At the r2SCAN+rVV10 level, a-SbSe (atomic ratio Sb:Se = 24:76) (remark: a learned potential made the glass) shows a density ρ of 4.839 g/cm^3, an average nearest-neighbor bond length of 2.554 Å and an energy of formation from the elements of -0.0622 eV atom⁻¹.
At the DFT-r2SCAN level, Gd3RuO7 [Cmc21] shows a density ρ of 7.84 g/cm^3, a decomposition energy ΔE_d (compound minus competing phases) of -9 meV per atom and a cohesive energy of the solid of 6.44 eV atom⁻¹.
According to r2SCAN+rVV10, Bi2TaO5 [Immm] has a density ρ of 8.54 g/cm^3, a decomposition energy ΔE_d (compound minus competing phases) of 308 meV per atom, a cohesive energy of the solid of 5.30 eV atom⁻¹ and a DOS at the Fermi level of 0.22 per eV per atom.
According to DFT-r2SCAN, PdCuGa₆ [C2/m, no. 12] has a density ρ of 7.25 g/cm^3.